Simulation summary

[r²SCAN+U] CoCrTeO6 (P-31c): electronic density of states N(EF) with SO coupling = 0.27 per eV per atom
[r²SCAN with HSE06 band edges] wurtsalt ZnZrN2, Zn vacancy (V_Zn), chemical potential limit: equilibrium with host decomposition phases: E_form (EF at midgap) = 1.73 eV
[DFT (r2SCAN)] Cr-Pd compound CrPd3 (#139), -1.6% biaxial strain parallel to (001): electronic DOS in a window of about ±0.2 eV centered on the Fermi energy = 1.231 states/eV per atom, DOS spin polarization near EF = 63.97 %, highest spin moment of any atom = 3.508 Bohr magnetons
[DFT (r2SCAN)] hafnium tantalum silicide HfTa2Si (#63): stiffness matrix element C44 = 94.9 GPa, stiffness matrix element C55 = 117 GPa, stiffness matrix element C66 = 81.8 GPa
[DFT-PBEsol] Al8PAs5Sb2 (R3m), +1% biaxial strain in the (11-20) plane: calculated direct gap Eg,dir = 0.483 eV
[evGW0@r²SCAN] strontium zirconium nitride SrZrN2 (#129): calculated electronic band gap = 2.4 eV
[r²SCAN with HSE06 band edges] Ni3Ge deposited on BeTe (110) (remark: this method failed its lab check): electron Schottky barrier = 1.66 eV, hole Schottky barrier = 0.74 eV
[DFT (r2SCAN)] La-Sc-Zn-In compound LaScZn2In2 (#156): La 5d electron count per atom (filled states) = 2.5, lanthanum 5d band centre (filled states only, Fermi level at zero) = -1.86 eV, La 4f electron count per atom (filled states) = 0.1, lanthanum 4f band centre (filled states only, Fermi level at zero) = -1.39 eV, Sc 3d electron count per atom (filled states) = 1.8, scandium 3d band centre (filled states only, Fermi level at zero) = -1.69 eV
[r²SCAN+U] silver mercury vanadium oxide Ag3HgVO4 (#1): V–O nearest-neighbor distance = 1.72 angstrom, Ag–O nearest-neighbor distance = 2.29 angstrom, Hg–O nearest-neighbor distance = 2.40 angstrom
[r²SCAN with HSE06 band edges] bismuth rhodium sulfide BiRhS (#198), O dopant on a S site (O_S), at the chemical potential limit most favorable to the defect (remark: further charges may be stable): E_form (EF at midgap) = 1.22 eV
[r²SCAN+rVV10] sodium lanthanum indium selenide NaLa2InSe4 (#10): ΔHf = -1.8 eV/atom
[EAM (force field)] Co-Pt-Ni-Al compound Co4PtNiAl2 (#65) (remark: without LO-TO splitting): top zone-centre optical mode = 334 cm⁻¹
[DFT (r2SCAN)] potassium strontium rhodium oxide K3Sr2RhO6 (#12): n-type DOS effective mass = 12 m_e, Nc at 300 K = 9.9e+20 cm⁻³, energy separation to the next conduction band of the same spin = 0.01 eV, mh = 12 m_e, DOS effective mass m*_DOS (holes) = 15 m_e, effective density of states for holes at T = 300 K = 1.5e+21 cm⁻³
[r²SCAN+rVV10 shifted to the HSE06 gap] AsPO4 (P21/m): photon energy at which the direct absorption coefficient reaches 1 μm⁻¹ = 6.28 eV, calculated excess of the optical onset over the energy gap = 0.15 eV, photon energy at which the direct absorption coefficient reaches 10 μm⁻¹ = 6.53 eV, α_dir(589 nm) = 0.00 per μm, ideal solar cell efficiency η (thickness L = 0.5 μm, direct absorption) = 0.0 %
[DFT (r2SCAN)] Sc-Hf-Rh compound ScHf2Rh (#71): ε″ (interband, 0.5 eV) = 65, ε″ (interband, 0.75 eV) = 43, ε″ (interband, 1 eV) = 39, ε″ (interband, 1.25 eV) = 29, ε″ (interband, 1.5 eV) = 23, ε″ (interband, 2 eV) = 20
[DFT-PBEsol] CdZn2STe2 (#21): minimum optical phonon frequency ω_min at the Γ point (imaginary modes negative) = 17.63 cm⁻¹
[DFT (r2SCAN)] La-Ir-Zn compound La2IrZn (#11) (remark: elastically unstable): stiffness matrix element C44 = -7.9 GPa, stiffness matrix element C55 = 11.7 GPa, stiffness matrix element C66 = 16.0 GPa, stiffness matrix element C15 = -1.5 GPa, stiffness matrix element C25 = 0.6 GPa, stiffness matrix element C35 = -0.5 GPa
[DFT (r2SCAN)] scandium tantalum nitride Sc7Ta8N16 (#164): V/N = 11 Å3/atom
[DFT-PBEsol] AgCo2NiF8, (010) film, about 10 Å thick (on the ordered crystal's own axes), with H for the outermost F: magnetic moment = 0.6 Bohr magnetons per atom
[DFT (r2SCAN)] Mg3TiO3N (P4/mmm): transparency bandwidth above the lowest plasmon energy = 0.83 eV, width of the photon-energy range with indefinite permittivity = 1.62 eV, CIE 1976 a,b chroma = 26, lightness L* = 35, CIE a* = 26, CIELAB b* = 1
[GW (G0W0@PBE)] BaZnAsF (#129): calculated electronic band gap = 0.9 eV
[DFT (r2SCAN)] KBa2TeO6 (#14): electronic density of states N(EF) with SO coupling = 0.30 per eV per atom
[r²SCAN+U] cobalt gold fluoride CoAuF5 (#15): ΔHf = -1.7 eV/atom
[r²SCAN shifted to the HSE06 gap] Ca3Si2As4 (P21/c): refractive index in the long-wavelength limit = 3.03, high-frequency relative permittivity = 9.20, refractive index n (λ = 589 nm) = 3.66, optical birefringence (λ → ∞) = 0.178, birefringence at 589 nm = 0.340, photon energy at which the direct absorption coefficient reaches 1 μm⁻¹ = 2.03 eV